[r2SCAN meta-GGA] monoclinic TlCuPO4 (C2/c, #15), at 300 K: lattice thermal conductivity (k_L) = 1.1 W m-1 K-1, isotopically pure κ_ph = 1.1 W m-1 K-1, lattice thermal conductivity κ_L for 100 nm grains = 0.98 W m-1 K-1, phonon thermal diffusivity D_ph = 0.55 mm²/s, isochoric heat capacity per unit volume = 1.98 MJ/(m³ K), anharmonic phonon line width in % of frequency (heat-capacity-weighted average) = 3.3
[BEEF-vdW] orthorhombic Li2AgCl3 (Immm, #71): average volume per atom = 20.2 Å³/atom
[HSE06 hybrid DFT] tetragonal CuInTeO6 (P42nm, #102): theoretical bandgap energy = 1.98 eV
[HSE06 hybrid DFT] melt-quenched amorphous O0.6667Ti0.3333, substitutional C impurity at the O site (C_O), mean over sites (remark: this method failed its lab check; a learned potential made the glass): charge-state transition level (0/2-) referenced to the VBM = 3.49 eV, charge-state transition level (0/2-) under the CBM = 0.75 eV, charge-state transition level (2+/2-) referenced to the VBM = 3.39 eV, charge-state transition level (2+/2-) under the CBM = 0.85 eV
[r2SCAN+U] monoclinic Ca2Ni(OH)6 (P21/c, #14): density ρ = 3.13 g/cm³, signed distance to the hull of all other phases (positive above) = 3 meV per atom
[r2SCAN with HSE06 band edges] monoclinic Na2Ge3P3 (C2/m, #12), P-site vacancy (V_P), site 4i at 0.25 0 0.8: unpaired-electron count n_unp at a net charge of +1 = 0.00, unpaired-electron count n_unp at a net charge of 0 = 1, unpaired-electron count n_unp at a net charge of -1 = 0.00
[DFT (PBEsol)] rhombohedral HfNb4CN4 (R3m, #160): average volume per atom = 10.8 Å³/atom
[phonons alone in r2SCAN, at 300 K] orthorhombic Sc3P2S (Immm, #71): r2SCAN electron mean free path at room temperature = 13.4 nm
[r2SCAN+rVV10] monoclinic PtBi3 (P21/m, #11): electronic density of states at the Fermi level N(E_F) = 0.40 per eV per atom
[r2SCAN+U+rVV10] TlCoFe2Br8 (P1): average partial charge on thallium by Bader partitioning = 0.73 e, average partial charge on cobalt by Bader partitioning = 1.14 e, average partial charge on iron by Bader partitioning = 1.31 e, average partial charge on bromine by Bader partitioning = -0.56 e
[r2SCAN+SOC] monoclinic Cd2Sn2Sb3P (C2, #5), free carriers (electrons) (remark: The undoped crystal's own electrons and holes change the coefficient by 10 μV/K or more up to 10¹⁸ per cm³ at 600 K and up to 10¹⁹ at 900 K, and the second set's often at heavier doping and lower temperature too. Those values hang on the gap, and on giving electrons and holes the same relaxation time. r2SCAN usually makes a gap too narrow. HSE06 gives these bands a gap of 0.26 eV): Seebeck coefficient S at T = 900 K and doping concentration 1e+18 cm⁻³ = -88 μV K⁻¹, Seebeck coefficient S at T = 900 K and doping concentration 1e+19 cm⁻³ = -149 μV K⁻¹, Seebeck coefficient S at T = 900 K and doping concentration 1e+20 cm⁻³ = -157 μV K⁻¹
[r2SCAN+rVV10] rhombohedral Pb4As3 (R-3m, #166): formation energy from the elements = -0.09 eV atom⁻¹
[r2SCAN+U] SrMo3O6(PO4)2 (P21/m): b-axis hole mass m_h,b = 2.1 m₀
[r2SCAN meta-GGA] orthorhombic GdPa2O6 (Immm, #71): local magnetic moment on Gd = 6.87 μB, local magnetic moment on Pa = -0.39 μB
[r2SCAN meta-GGA] Cr2FeB2 (Cmmm): largest local spin moment inside an integration sphere = 2.66 μB
[r2SCAN meta-GGA] orthorhombic Y2PdAuAl4 (010) surface (Amm2, #38), 8.7 Å film: work function Φ = 4.05 eV
[r2SCAN meta-GGA] Mg4Zn3Ga4 (P2/m): stiffness matrix element C44 = 10.7 GPa, stiffness matrix element C55 = 25.0 GPa, stiffness matrix element C66 = 19.4 GPa, stiffness matrix element C15 = -0.9 GPa, stiffness matrix element C25 = -0.1 GPa, stiffness matrix element C35 = 0.2 GPa
[DFT (PBEsol)] InNbO3 (P4mm) (remark: doubtful: it relaxed to a cell whose proportions differ from the given one's by over 8%): average volume per atom = 15.0 Å³/atom
[r2SCAN meta-GGA] cubic La4RhAl12 (Im-3m, #229): unscreened plasma frequency = 3.39 eV, Fermi-surface rms average of v_F = 5.42 ×10⁵ m/s, bulk resistivity × electron mean free path = 24.6 ×10⁻¹⁶ Ω m²
[r2SCAN meta-GGA] hexagonal Zr6Sb2P (P-62m, #189): Zr 4d projected DOS at the Fermi level (states/eV per Zr atom) = 1.16, Sb 5s projected DOS at the Fermi level (states/eV per Sb atom) = 0.012, Sb 5p projected DOS at the Fermi level (states/eV per Sb atom) = 0.12, P 3p projected DOS at the Fermi level (states/eV per P atom) = 0.15
[r2SCAN meta-GGA] Ba2In5Ga3 (P-4m2): Ba 5d projected DOS at the Fermi level (states/eV per Ba atom) = 0.16, In 5s projected DOS at the Fermi level (states/eV per In atom) = 0.053, In 5p projected DOS at the Fermi level (states/eV per In atom) = 0.18, Ga 4s projected DOS at the Fermi level (states/eV per Ga atom) = 0.031, Ga 4p projected DOS at the Fermi level (states/eV per Ga atom) = 0.18
[r2SCAN+rVV10] triclinic C15H11NO3 (P-1, #2): first-neighbor distance r(H–O) = 1.02 Å, first-neighbor distance r(C–H) = 1.08 Å, first-neighbor distance r(C–O) = 1.22 Å, minimum C–C interatomic distance = 1.38 Å, first-neighbor distance r(C–N) = 1.39 Å
[r2SCAN meta-GGA] rhombohedral Li3Al2 (R-3m, #166): ρ(300 K) = 11.0 μΩ-cm
[r2SCAN meta-GGA] cubic YTaRu2 (Fm-3m, #225): reflectivity for light of wavelength 450 nm = 51 %, reflectivity for light of wavelength 550 nm = 48 %, reflectivity for light of wavelength 633 nm = 54 %, reflectivity for light of wavelength 650 nm = 56 %
[DFT (PBEsol)] CaMgAl2O5 (Cm): conduction-band effective mass = 0.39 m₀
[HSE06 hybrid DFT] Be2TeSe (P-4m2): theoretical direct gap E_g^dir = 2.60 eV
[r2SCANh] ZnBeO2 (I-42d): theoretical bandgap energy = 4.34 eV
[r2SCAN meta-GGA] monoclinic Ac2MnSnS6 (P21/c, #14): ⟨μ_spin(Mn)⟩ including induced moments = 4.89 μB
[r2SCAN meta-GGA] orthorhombic Rb2Pd3S4 (Fmmm, #69), at 600 K: single-grain lattice thermal conductivity κ_l (a axis, 100 nm grain) = 1.4 W m-1 K-1, grain-interior phonon thermal conductivity parallel to b at 100 nm grain size = 1.3 W m-1 K-1, lattice thermal conductivity along the c axis within a single 100 nm grain = 0.21 W m-1 K-1
[HSE06+SOC] monoclinic La2Ti2O7, free carriers (electrons): Seebeck coefficient S at T = 900 K and doping concentration 1e+18 cm⁻³ = -709 μV K⁻¹, Seebeck coefficient S at T = 900 K and doping concentration 1e+19 cm⁻³ = -511 μV K⁻¹, Seebeck coefficient S at T = 900 K and doping concentration 1e+20 cm⁻³ = -314 μV K⁻¹, Seebeck coefficient S at T = 900 K and doping concentration 1e+21 cm⁻³ = -131 μV K⁻¹
[HSE06 hybrid DFT] wurtzite GaN (P63mc), O on N's site next to Sc on Ga's site: pair binding energy for (O_N-Sc_Ga)^{+} from O_N^{+} + Sc_Ga^{0} (positive if bound) = 0.35 eV
[r2SCAN meta-GGA] orthorhombic HfO2 (Pca21, #29), Ti–F complex (Ti_Hf–F_O): charge-state transition level (2+/+) referenced to the VBM = -0.14 eV, charge-state transition level (+/0) referenced to the VBM = 2.95 eV, acceptor ionization energy (0/-) = 4.08 eV